First-principles data

1. orthorhombic Ag1 Ba1 S3 Sc1 [No. 62], silver-site vacancy: r2SCAN with HSE06 band edges (remark: further charges may be stable) number of unpaired electrons (q = 0) 1, number of unpaired electrons (q = -1) 0.00
2. monoclinic Ge1 O6 Se2 [No. 14], native oxygen interstitial: r2SCAN with HSE06 band edges (remark: further charges may be stable) number of unpaired electrons (q = +1) 1, number of unpaired electrons (q = 0) 0.00, number of unpaired electrons (q = -2) 0.00
3. hexagonal ordered W0.5Mo0.5S2 [No. 187], fluorine on the sulfur site, 2g (0, 0, 0.38): r2SCAN+rVV10 with HSE06 band edges number of unpaired electrons (q = +1) 0.00, number of unpaired electrons (q = 0) 1, number of unpaired electrons (q = -1) 0.00
4. BaAu2P4 [Fddd], P vacancy: r2SCAN with HSE06 band edges number of unpaired electrons (q = +1) 0.00, number of unpaired electrons (q = 0) 1, number of unpaired electrons (q = -1) 0.00
5. orthorhombic Cd3 S2 Se1 [No. 43], lithium on the cadmium site, Wyckoff position 16b at (0.01, 0.42, 0.51): r2SCAN+rVV10 with HSE06 band edges (remark: further charges may be stable) number of unpaired electrons (q = 0) 1, number of unpaired electrons (q = -1) 0.00
6. Sm2Ti2O5S2 [I4/mmm], O on S's site: r2SCAN with HSE06 band edges number of unpaired electrons (q = +1) 1, number of unpaired electrons (q = 0) 0.00
7. monoclinic Li1 O2 Pr1 [No. 14], iron on the lithium site: r2SCAN with HSE06 band edges (remark: further charges may be stable) number of unpaired electrons (q = +3) 4, number of unpaired electrons (q = +2) 5, number of unpaired electrons (q = +1) 4, number of unpaired electrons (q = 0) 3, number of unpaired electrons (q = -1) 2
8. trigonal Mg4 O9 Sb2 [No. 165], oxygen-site vacancy, 6f site at (0.29, 0, 0.25): r2SCAN with HSE06 band edges number of unpaired electrons (q = +2) 0.00, number of unpaired electrons (q = +1) 1, number of unpaired electrons (q = 0) 0.00, number of unpaired electrons (q = -1) 1
9. monoclinic Mg6 S5 Se1 [No. 12], selenium antisite on the sulfur site, 4g (0, 0.33, 0): r2SCAN with HSE06 band edges number of unpaired electrons (q = +1) 1, number of unpaired electrons (q = 0) 0.00
10. orthorhombic calcium orthostannate [No. 55], calcium-site vacancy: r2SCAN with HSE06 band edges (remark: further charges may be stable) number of unpaired electrons (q = +2) 2, number of unpaired electrons (q = -1) 1, number of unpaired electrons (q = -2) 0.00
11. tetragonal palladium(II) selenide [No. 135], nitrogen on the selenium site, 8g (0.4, 0.9, 0.25): r2SCAN with HSE06 band edges number of unpaired electrons (q = +1) 0.00, number of unpaired electrons (q = 0) 1, number of unpaired electrons (q = -1) 0.00
12. orthorhombic Al1 Sb3 Sr3 [No. 64], native aluminum interstitial: r2SCAN+rVV10 with HSE06 band edges number of unpaired electrons (q = +3) 0.00, number of unpaired electrons (q = +2) 1, number of unpaired electrons (q = +1) 0.00
13. Zn3GaAlSe6 [R3], Si on Ga's site: r2SCAN with HSE06 band edges number of unpaired electrons (q = +1) 0.00, number of unpaired electrons (q = 0) 1, number of unpaired electrons (q = -1) 0.00
14. orthorhombic Cl19 Li1 Nb6 [No. 51], selenium on the chlorine site, 4j site at (0.15, 0.5, 0.93): r2SCAN+rVV10 with HSE06 band edges number of unpaired electrons (q = +1) 0.00, number of unpaired electrons (q = 0) 1, number of unpaired electrons (q = -1) 0.00
15. MgIn2S4 [Fd-3m], In on S's site: r2SCAN with HSE06 band edges number of unpaired electrons (q = +3) 0.00, number of unpaired electrons (q = +1) 0.00, number of unpaired electrons (q = -2) 1
16. monoclinic titanium pyroarsenate [No. 15], molybdenum on the arsenic site: r2SCAN with HSE06 band edges (remark: further charges may be stable) number of unpaired electrons (q = +1) 0.00, number of unpaired electrons (q = 0) 1, number of unpaired electrons (q = -2) 1, number of unpaired electrons (q = -3) 0.00
17. Cu2MgSiSeS3 [Cm], Se vacancy: r2SCAN with HSE06 band edges number of unpaired electrons (q = +2) 0.00, number of unpaired electrons (q = 0) 0.00, number of unpaired electrons (q = -1) 1, number of unpaired electrons (q = -2) 0.00
18. tetragonal ordered CuIn0.5Al0.5S2 [No. 82], cobalt on the copper site, position 2a, x/a = 0, y/b = 0, z/c = 0: r2SCAN with HSE06 band edges (remark: further charges may be stable) number of unpaired electrons (q = +1) 3, number of unpaired electrons (q = 0) 2
19. Li3TlTiS4 [P-43m], Al on Ti's site: r2SCAN+rVV10 with HSE06 band edges (remark: further charges may be stable) number of unpaired electrons (q = +1) 0.00, number of unpaired electrons (q = 0) 1, number of unpaired electrons (q = -1) 0.00
20. cubic magnesium oxide [No. 225], lanthanum on the magnesium site: r2SCAN with HSE06 band edges (remark: further charges may be stable) number of unpaired electrons (q = +1) 0.00, number of unpaired electrons (q = 0) 1
21. trigonal yttrium oxysulfide, magnesium on the yttrium site: r2SCAN with HSE06 band edges (remark: further charges may be stable) number of unpaired electrons (q = 0) 1, number of unpaired electrons (q = -1) 0.00
22. 4H-aluminum nitride, nitrogen-site vacancy, position 2a, x/a = 0, y/b = 0, z/c = 0.31: r2SCAN with HSE06 band edges number of unpaired electrons (q = +3) 0.00, number of unpaired electrons (q = +2) 1, number of unpaired electrons (q = +1) 0.00, number of unpaired electrons (q = 0) 1, number of unpaired electrons (q = -1) 0.00
23. Rb2Zn2AsP [P-6m2], Zn vacancy, site 1f at 2/3 1/3 0.5: r2SCAN+rVV10 with HSE06 band edges (remark: further charges may be stable) number of unpaired electrons (q = -1) 1, number of unpaired electrons (q = -2) 0.00
24. OsTe2 [Pnnm], N on Te's site: r2SCAN with HSE06 band edges (remark: further charges may be stable) number of unpaired electrons (q = +1) 0.00, number of unpaired electrons (q = 0) 1